Calculations on Ga8Al2N4As3P3 (Pm) with r2SCAN meta-GGA yield a unit-cell volume of 344.5 Å³, a number of atoms in the cell of 20 and a volume per atom of 17.22 Å³.
With r2SCAN meta-GGA, we obtain for CrCoPt2 (P4/mmm) a unit-cell volume of 55.80 Å³ and a number of formula units Z of 1.
With WC, we obtain for LiCu2PSe4 (I-42m) a unit-cell volume (Z = 2) of 336.1 Å³.
With HSE06 hybrid DFT, we obtain for BaSe3 (P-421m) a unit-cell volume (Z = 2) of 230.5 Å³ and a volume per atom of 28.81 Å³.
With EAM (force field), we obtain for AgCuAl3 (P3m1) a unit-cell volume of 85.85 Å³, a number of formula units Z of 1 and a volume per atom of 17.17 Å³.
With DFT-LDA, we obtain for CdCl2 (R-3m) a unit-cell volume (hexagonal axes) of 208.4 Å³ and a number of formula units Z of 3.
Calculations on Y3NbO7 (Cmmm) with SevenNet-0 (machine-learned potential) yield a unit-cell volume of 306.1 Å³ and a number of formula units Z of 2.
With BLYP, we obtain for Ti3WCu2 (P4/mmm) a unit-cell volume of 94.93 Å³ and a number of atoms in the cell of 6.